{"compound": "Gd2ZrO5 (gadolinium zirconium oxide)", "space_group": "No. 63", "method": "r2SCAN meta-GGA", "largest spin moment within a sphere [μB]": 6.83, "best other order less best altermagnet [meV per magnetic atom]": -3.6}
{"compound": "Ag2MnGeSe4", "space_group": "No. 31", "method": "r2SCAN+rVV10", "largest spin moment within a sphere [μB]": 4.24, "best other order less best altermagnet [meV per magnetic atom]": -5.5}
{"compound": "saltonseaite (K3NaMnCl6)", "method": "r2SCAN+U+rVV10", "largest spin moment within a sphere [μB]": 4.49, "mean spin splitting in the top 1 eV of filled states [eV]": 0.001, "mean spin splitting in the bottom 1 eV of empty states [eV]": 0.004, "best other order less best altermagnet [meV per magnetic atom]": -0.1}
{"compound": "Y-Fe-Al-Sn compound Y3FeAl3Sn2", "space_group": "No. 189", "method": "r2SCAN meta-GGA", "largest spin moment within a sphere [μB]": 2.14}